Calculated properties

[rVV10] BiSb3S4Te2 (space group Pm, #6): cell volume (10 atoms) = 287.6 Å³, volume per atom = 28.76 Å³